{"formula": "Ta2N (11-2-1)/InSe (0001) (P-6m2) Schottky contact", "xc": "r2SCAN+rVV10 with HSE06 band edges", "remark": "this method failed a lab check: a barrier's change between two metals on one substrate", "electron barrier [eV]": 0.68, "hole barrier [eV]": 0.43}
{"formula": "CoSn2 (110)/triclinic HfZrO4 (110) [baddeleyite (110)] Schottky contact", "xc": "r2SCAN+rVV10 with HSE06 band edges", "remark": "this method failed a lab check: a barrier's change between two metals on one substrate", "electron barrier [eV]": 1.71, "hole barrier [eV]": 3.66}
{"formula": "W (110) on a BaO-ended BaZrO3 (001) substrate", "xc": "r2SCAN+rVV10 with HSE06 band edges", "remark": "the interface didn't stay intact", "electron barrier [eV]": 1.35}
{"formula": "TiAl3 (112)/KTbS2 (10-14) Schottky contact", "xc": "r2SCAN+rVV10 with HSE06 band edges", "remark": "this method failed a lab check: a barrier's change between two metals on one substrate; 4f levels left out", "electron barrier [eV]": 0.659, "hole barrier [eV]": 2.48}
{"formula": "InP–a-CaO interface", "xc": "r2SCAN with hybrid band edges", "remark": "a learned potential made the glass; this method failed its lab check", "electron barrier [eV]": 1.958, "hole barrier [eV]": 1.481}
{"formula": "TbAs (100)/NaBr (100) Schottky contact", "xc": "r2SCAN+rVV10 with HSE06 band edges", "remark": "this method failed a lab check: a barrier's change between two metals on one substrate; 4f levels left out", "electron barrier [eV]": 1.40, "hole barrier [eV]": 3.94}
{"formula": "HoMg (100)/PbZrO3 (001) Schottky contact", "xc": "r2SCAN+rVV10 with HSE06 band edges", "remark": "this method failed a lab check: a barrier's change between two metals on one substrate; 4f levels left out", "electron barrier [eV]": 0.41, "hole barrier [eV]": 3.12}
{"formula": "ScAl3 (111)/Ba2HfS4 (001) Schottky contact", "xc": "r2SCAN+rVV10 with HSE06 band edges", "remark": "this method failed a lab check: a barrier's change between two metals on one substrate", "electron barrier [eV]": -0.57, "hole barrier [eV]": 2.19}
{"formula": "Ir (001) on a HfSiO4 (101) substrate", "xc": "r2SCAN+rVV10 with HSE06 band edges", "electron barrier [eV]": 3.88}
{"formula": "Au (001) on a GaPO4 (01−12) substrate", "xc": "r2SCAN+rVV10 with HSE06 band edges", "electron barrier [eV]": 2.59}
{"formula": "Fm-3m Co2FeSi(110) on P-43m Cu3VS4(110)", "xc": "r2SCAN+rVV10 with HSE06 band edges", "remark": "this method failed a lab check: a barrier's change between two metals on one substrate", "electron barrier [eV]": 0.81, "hole barrier [eV]": 1.19}
{"formula": "YZn (110)/AgAlTe2 (110) Schottky contact", "xc": "r2SCAN+rVV10 with HSE06 band edges", "remark": "this method failed a lab check: a barrier's change between two metals on one substrate", "electron barrier [eV]": 0.75, "hole barrier [eV]": 1.21}
{"formula": "Au2Bi contact on SiGe (100)", "xc": "r2SCAN with HSE06 band edges", "remark": "this method failed its lab check", "electron barrier [eV]": 0.77}
{"formula": "Sn (100)/CuRhO2 (01-12) Schottky contact", "xc": "r2SCAN+rVV10 with HSE06 band edges", "remark": "this method failed a lab check: a barrier's change between two metals on one substrate", "electron barrier [eV]": 1.26, "hole barrier [eV]": 1.03}
{"formula": "Pt2Si (112)/Ca3AsN (100) Schottky contact", "xc": "r2SCAN+rVV10 with HSE06 band edges", "remark": "this method failed a lab check: a barrier's change between two metals on one substrate", "electron barrier [eV]": 1.49, "hole barrier [eV]": 0.14}
{"formula": "amorphous Y0.7Al0.3O1.29N0.14 on 4H-SiC", "xc": "r2SCAN with hybrid band edges", "remark": "a learned potential made the glass; this method failed a lab check: barrier for electrons", "electron barrier [eV]": 0.414}
{"formula": "4H-SiC–a-Ga0.9Y0.1O1.5 interface", "xc": "r2SCAN with hybrid band edges", "remark": "a learned potential made the glass; this method failed a lab check: barrier for electrons", "electron barrier [eV]": -0.74}
{"formula": "Zr2Ni (110)/Na2O (111) Schottky contact", "xc": "r2SCAN+rVV10 with HSE06 band edges", "remark": "this method failed a lab check: a barrier's change between two metals on one substrate", "electron barrier [eV]": 0.25, "hole barrier [eV]": 3.35}
{"formula": "Ta2Se/1L-antimonene junction", "xc": "r2SCAN+rVV10 with HSE06 band edges", "remark": "this method failed a lab check: a barrier's change between two contacts, against spectra", "electron barrier [eV]": 0.545, "hole barrier [eV]": 0.924}
{"formula": "Ag(111) on HfSiO4(101) (zircon structure)", "xc": "r2SCAN+rVV10 with HSE06 band edges", "electron barrier [eV]": 3.69}
{"formula": "Nb3Au (110)/ZnTiO3 (10-14) Schottky contact", "xc": "r2SCAN+rVV10 with HSE06 band edges", "remark": "this method failed a lab check: a barrier's change between two metals on one substrate", "electron barrier [eV]": 0.78, "hole barrier [eV]": 3.99}
{"formula": "P-3m1 SiTe2(01-11) on Pnma CaH2(011)", "xc": "r2SCAN+rVV10 with HSE06 band edges", "remark": "this method failed a lab check: a barrier's change between two metals on one substrate", "electron barrier [eV]": 2.51, "hole barrier [eV]": 1.62}
{"formula": "Mo (100)/1L-SnSe2 junction", "xc": "r2SCAN+rVV10 with HSE06 band edges", "remark": "the sheet didn't stay whole; this method failed a lab check: a barrier's change between two contacts, against spectra", "electron barrier [eV]": 0.361, "hole barrier [eV]": 1.07}
{"formula": "P6/mmm LaCu2(10-10) on F-43m ScNiBi(110)", "xc": "r2SCAN+rVV10 with HSE06 band edges", "remark": "this method failed a lab check: a barrier's change between two metals on one substrate", "electron barrier [eV]": 0.24, "hole barrier [eV]": -0.03}